Computed values

HSE06 run on orthorhombic Lu2SiZn3 [Fmmm] finished: cell volume = 901.1 Å³, number of formula units Z = 8
rigid-ion Morse (force field) run on ZrTi3O8 [C222] finished: conventional cell volume = 291.5 Å³, number of formula units Z = 2
vdW-DF2 run on orthorhombic Ge2Ta [Fddd] finished: cell volume V (Z = 8) = 435.5 Å³, volume per atom = 18.15 Å³
PBEsol run on hexagonal Ge3RuSr [P63/mmc] finished: unit cell volume = 189.6 Å³, number of formula units Z = 2
r²SCAN run on BaSr3Ni4Si4 [I4mm] finished: volume of the conventional unit cell = 587.3 Å³, number of formula units Z = 2
PET-MAD-S 1.6+D3(BJ) (machine-learned potential) run on scheelite GeO4Zr finished: unit-cell volume (Z = 4) = 249.2 Å³
PBEsol run on MnSi2 [I4/mmm] finished: volume of the conventional unit cell (6 atoms) = 69.05 Å³
PBEsol run on CoNi6Sb [P4/mmm] finished: unit cell volume (Z = 1) = 91.60 Å³, volume per atom = 11.45 Å³
r²SCAN run on rhombohedral CeGa8Pd3 [R-3m] finished: unit cell volume (hexagonal axes, Z = 9) = 1821 Å³
PBEsol run on monoclinic O8Sc4Ti [C2/m] finished: unit-cell volume = 312.3 Å³, number of formula units Z = 2
SevenNet-l3i5+D3(BJ) (machine-learned potential) run on C20H10F8O4 [P-1] finished: unit cell volume (Z = 1) = 431.7 Å³, volume per atom = 10.28 Å³
LDA run on tetragonal MoO6Re [P4/mmm] finished: volume of the unit cell (Z = 1) = 105.6 Å³
r²SCAN run on cubic KLi3O12Ta4 [Im-3] finished: unit cell volume = 441.8 Å³, number of formula units Z = 2
r²SCAN run on cubic HgMg3S4 [P-43m] finished: cell volume V = 186.8 Å³, number of formula units Z = 1
r²SCAN run on WTi3Si2Ge2 [Pm] finished: unit cell volume (Z = 1) = 122.9 Å³
rev-vdW-DF2 run on orthorhombic CuORb [Cmcm] finished: unit cell volume = 283.1 Å³, number of formula units Z = 4